| compound | symmetry | case | functional | remark | result |
|---|---|---|---|---|---|
| SnCaBa2Te4 | P2/m | - | r2SCAN+rVV10 | - | elastic stiffness constant C11 65.1 GPa; elastic stiffness constant C12 19.4 GPa; elastic stiffness constant C13 29.3 GPa; elastic stiffness constant C22 62.2 GPa; elastic stiffness constant C23 28.2 GPa; elastic stiffness constant C33 55.2 GPa |
| MgZrTiO5 | C2/m | (100) surface, 10.0 Å film | r2SCAN | - | calculated energy band gap 3.13 eV |
| Al4CO4 | Cmc21 | B on C's site | r2SCAN with HSE06 band edges | further charges may be stable | luminescence band width at room temperature for capture of a hole by the defect with charge -1 0.66 eV |
| sapphire (Al2O3) | - | V_O–C_Al | HSE06 | a lower state of C_Al–v_O(+4) may be missing; C_Al–v_O(+4) may not be converged; C_Al–v_O can rearrange into a lower defect; shallow levels aren't counted | highest thermodynamically stable charge state 4 e |
| Ag5Cu2Ca4 | P2/m | - | r2SCAN | - | mean net atomic charge of Ca from Bader analysis 1.38 e; mean net atomic charge of Cu from Bader analysis -0.76 e; mean net atomic charge of Ag from Bader analysis -0.80 e |
| ScB9N | R-3m | isolated Ir solute atom | r2SCAN | it replaces Sc | enthalpy of dissolution per solute atom at saturation 2.54 eV; solute relaxation volume 0.7 Å³ per solute atom |
| PuK6Br8 | R-3 | - | r2SCAN+rVV10 | - | electron effective mass for density of states calculations 0.23 mₑ; effective conduction band density of states (300 K) 2.8e+18 per cm³; ΔE to next CB (same spin) 0.43 eV; energy distance to the bottom of the conduction band of opposite spin 0.12 eV; hole density-of-states effective mass 26 mₑ; Nv at room temperature 3.2e+21 per cm³ |
| VHf3N4 | Pmm2 | - | r2SCAN+rVV10 | - | DOS within ~0.2 eV of EF 0.444 states/eV per atom |
| C2H9ClFeN3O3S | P-1 | - | r2SCAN+rVV10 shifted to the HSE06 gap | - | RI (long-wavelength limit) 2.06; high-frequency relative permittivity 4.23; n(589 nm) 2.26; optical birefringence (λ → ∞) 0.490; Δn at 589 nm 0.721; lowest photon energy with direct absorption coefficient α_dir ≥ 1 μm⁻¹ 2.58 eV |
| FeMnHf2 | P4/mmm | - | r2SCAN | - | Vzz(Hf) -5.35 ×10²¹ V/m²; Hf quadrupolar asymmetry parameter ηQ 0.27; unsigned quadrupole coupling constant (QCC) of Hf 436 MHz; highest Hf NQR frequency 92.7 MHz; Vzz(Mn) -0.32 ×10²¹ V/m²; Mn quadrupolar asymmetry parameter ηQ 0.00 |
| Y2SiO5(−111)/V(110) interface | - | - | r2SCAN+rVV10 | this method failed a lab check: a work of adhesion's change between two substrates | ideal work of separation (W_sep) 1.78 J/m²; work of adhesion Wad (at most 2γ_metal) 1.78 J/m²; equilibrium wetting angle θeq 113 degrees |
| Zn11NiCa | C2/m | - | r2SCAN | - | density of states at the Fermi level 0.36 per eV per atom |
| OsC3O3F2 | P31 | start: r²SCAN | GW (G₀W₀@r2SCAN) | - | calculated energy band gap 7.13 eV |
| AlZn3Au2 | Cmcm | - | r2SCAN | - | plasma energy 5.31 eV; √⟨v_F²⟩ 9.66 ×10⁵ m/s; resistivity–mean free path product (ρλ) 17.9 ×10⁻¹⁶ Ω m²; ħω_p,min 3.88 eV; maximum plasma energy ħω_p 7.38 eV; resistivity–mean free path product along the best axis 9.82 ×10⁻¹⁶ Ω m² |
| UMn2CeO8 | I-4 | - | r2SCAN+U | - | Mn spin moment magnitude (with SOC) 3.23 Bohr magnetons; U spin moment magnitude (with SOC) 0.23 Bohr magnetons; total spin mag. moment incl. SO coupling 7.99 μB per formula unit |
| NbO5As | P4/n | electrons in the conduction band | r2SCAN + SOC | - | S (600 K, doping 1e+18 cm⁻³) -611 μV/K; S (600 K, doping 1e+19 cm⁻³) -414 μV/K; S (600 K, doping 1e+20 cm⁻³) -223 μV/K; S (600 K, doping 1e+21 cm⁻³) -66 μV/K |